First-principles data

Calculations on Li on Sr's site in Sr4Nb2O9 (P63/m) (site 4f at 1/3 2/3 0.14) with DD-RSH-CAM yield a (+1/−1) level relative to the valence band maximum of 2.44 eV and a (+1/−1) level's depth below the conduction band minimum of 4.69 eV.
Calculations on the (010) facet of orthorhombic Al₂TeO₆ (Pbcn, No. 60) with r2SCAN meta-GGA yield a surface formation energy of 1.5 J m⁻².
With r2SCAN meta-GGA, we obtain for a neutral Sc vacancy in double perovskite Ba2ScTaO6 (Fm-3m) (Sc-rich) a formation energy without structural relaxation of 15.96 eV and a Δμ_tot of 1 Bohr magnetons.
With HSE06 hybrid DFT, we obtain for CaY2Pt2Au (I4mm) a DOS within ~0.4 eV of EF of 0.483 states/eV per atom.
Calculations on monoclinic CsRbK₂Au₂Sb₂ (Pm, No. 6) with r2SCAN meta-GGA (remark: without LO-TO splitting) yield a top zone-centre optical mode of 175 cm^-1.
Calculations on the (001) facet of layered perovskite Sr₂VO₄ (12.6 Å thick film) with DFT (PBEsol) (remark: doubtful: differences from other cells or methods may come from unequal k-meshes, smearings or other settings) yield a max. atomic spin moment ms of 0.515 Bohr magnetons.
Calculations on monoclinic Sn₃Si₂CGe₄ (C2, No. 5) with r2SCAN meta-GGA yield a volume of 22 Å³ per atom.
With MACE-MPA-0 (machine-learned potential), we obtain for monoclinic Hf₂Zr₂CN (C2, No. 5) a volume of 16 Å³ per atom.
With r2SCAN+rVV10, we obtain for monoclinic CsAg₂CuS₂ (C2/m, No. 12) an energy above the convex hull of 30 meV atom⁻¹, a crystal binding energy relative to isolated atoms of 3.43 eV/atom and a volumetric mass density of 4.66 g cm⁻³.
Calculations on rhombohedral Cs₂AcU₃O₁₂ (R3̄m, No. 166) with r2SCAN meta-GGA yield a number of electrons in occupied 6d states per U atom of 1.7, a barycentre of the filled part of the U 6d band referenced to the Fermi energy of -3.13 eV, a number of electrons in occupied 5f states per U atom of 2.5, a barycentre of the filled part of the U 5f band referenced to the Fermi energy of -1.80 eV, a number of electrons in occupied 2p states per O atom of 4.5 and a barycentre of the filled part of the O 2p band referenced to the Fermi energy of -2.01 eV.
With r2SCAN+U shifted to the HSE06 gap, we obtain for orthorhombic MnAlF₅ (Cmcm, No. 63) a refractive index in the long-wavelength limit of 1.42, an electronic dielectric constant of 2.01, a real part of the complex refractive index at 589 nm of 1.42, a long-wavelength Δn of 0.012, a birefringence at a wavelength of 589 nm of 0.013 and a Vd of 100.
Calculations on the (101) facet of tetragonal Hf₅AlSn₂ (I4/mcm, No. 140) (terminated by Hf over Sn) with r2SCAN meta-GGA yield an isotropic surface stress f (tensile positive) of 1.4 N/m.
With r2SCAN with the coupling to phonons, we obtain for trigonal In₃S₄ (P3m1, No. 156) an electronic heat capacity coefficient γel (r2SCAN functional) of 4.69 mJ/(mol K²).
Calculations on non-crystalline gallium-germanium-arsenic-tellurium (30 at.% Ga, 14 at.% Ge, 6 at.% As and 50 at.% Te) with r2SCAN+rVV10 (remark: a learned potential made the glass; this method failed its lab check; its conductivities tend to be low) yield a 100 K thermal conductivity by the Allen-Feldman (AF) method of 0.151 W m⁻¹ K⁻¹, a 150 K thermal conductivity by the Allen-Feldman (AF) method of 0.159 W m⁻¹ K⁻¹, a 200 K thermal conductivity by the Allen-Feldman (AF) method of 0.163 W m⁻¹ K⁻¹, a 250 K thermal conductivity by the Allen-Feldman (AF) method of 0.164 W m⁻¹ K⁻¹, a 400 K thermal conductivity by the Allen-Feldman (AF) method of 0.166 W m⁻¹ K⁻¹ and a 500 K thermal conductivity by the Allen-Feldman (AF) method of 0.167 W m⁻¹ K⁻¹.
Calculations on a Mo_Si center in non-crystalline Si₄N₂O₅ with HSE06 hybrid DFT (remark: this method missed its lab check in oxides; a learned potential made the glass; HSE06 spreads holes too much in silica) yield a spread (1σ) across sites of the vertical defect level above Ev for charge +2 to +1 of 0.52 eV, a spread (1σ) across sites of the vertical defect level above Ev for charge +1 to 0 of 0.42 eV, a spread (1σ) across sites of the vertical defect level above Ev for charge 0 to +1 of 0.49 eV, a spread (1σ) across sites of the vertical defect level above Ev for charge 0 to -1 of 0.17 eV and a spread (1σ) across sites of the vertical defect level above Ev for charge -1 to 0 of 0.67 eV.
Calculations on rhombohedral Y₄C₂Te (R3̄m, No. 166) with r2SCAN+rVV10 yield a zz component of the C electric-field-gradient tensor in its principal axis system of 0.45 ×10²¹ V/m², an asymmetry parameter η of the C EFG tensor of 0.00, a zz component of the Te electric-field-gradient tensor in its principal axis system of 12.7 ×10²¹ V/m² and an asymmetry parameter η of the Te EFG tensor of 0.00.